{"formula": "AlB2-type VB2", "sg": "P6/mmm", "case": "W substituting for V, 1 in 8", "xc": "r2SCAN+SOC", "substitution energy E_sub [eV]": 2.0}